La₂BiTh₂O₃NTe (Pm, #6) was studied in HSE, where its calculated direct gap Eg^dir equals 0.97 eV, its theoretical density equals 8.62 g/cm³ and its energy relative to the most stable decomposition products equals 55 meV per atom.
Cs₃InS₃ (C2/m, #12) was studied in r²SCAN+rVV10, where its sulfur 3p band centre (filled states only, valence band top at zero) equals -0.82 eV.
FeCoB2 (Pmn21) was studied in r²SCAN, where its shear modulus of elasticity equals 146 GPa and its E equals 370 GPa.
Within SOGGA, Cu₅Si (R32, #155) is found to have a mean atomic volume of 11.3 Å3/atom.
2H-MoSe2 (P63/mmc) was studied in r²SCAN+rVV10, where its a-axis thermal pressure coefficient at 300 K equals 1.7 MPa/K, its b-axis thermal pressure coefficient at 300 K equals 1.7 MPa/K and its ∂Pc/∂T at constant strain at 300 K equals 0.62 MPa/K.
glassy 21.2In₂O₃–32.7SnO₂–27.9GeO₂–18.2ZnO (mol%) was studied in r²SCAN with HSE06's shift (remark: a learned potential made the glass), where its calculated Tauc gap energy ET equals 2.344 eV and its n at 633 nm equals 2.019.
Na₃BiO₄ (P2/c, #13) was studied in r²SCAN, where its shear modulus of elasticity equals 45.1 GPa, its E equals 111 GPa, its transverse contraction ratio equals 0.23, its theoretical density equals 5.48 g/cm³, its bulk modulus −V(∂P/∂V) equals 68.1 GPa and its universal anisotropy factor AU equals 0.27.
SrRh3As2 (C2/m) was studied in r²SCAN, where its density of states at the Fermi level equals 0.43 per eV per atom.
Within r²SCAN, LaB₂O₄Cl (P1̄, #2) (calculated at 300 K) is found to have a frequency at 50% cumulative lattice thermal conductivity of 113 cm⁻¹ and a frequency at 90% cumulative lattice thermal conductivity of 784 cm⁻¹.
Within r²SCAN+rVV10, CsAgBaBr₄ (P2₁/m, #11) is found to have an electric field gradient Vzz at Cs of -4.11 ×10²¹ V/m², an EFG asymmetry parameter η at the Cs site of 0.24, a magnitude of e²qQ/h at the Cs site of 0.340 MHz, a highest pure quadrupole resonance frequency of cesium of 0.073 MHz, an electric field gradient Vzz at Ag of -3.77 ×10²¹ V/m² and an EFG asymmetry parameter η at the Ag site of 0.17.
Within r²SCAN+rVV10, TiS₃ (P2₁/m, #11) is found to have a C44 of 21.0 GPa, a C55 of 9.7 GPa, a C66 of 35.1 GPa, a C15 of -0.4 GPa, a C25 of 0.5 GPa and a C35 of 1.4 GPa.
Within r²SCAN, ScNiSn₂ (Cmcm, #63) is found to have an ε1 at 633 nm of 4.4 and a dielectric loss factor ε″ at 633 nm wavelength of 21.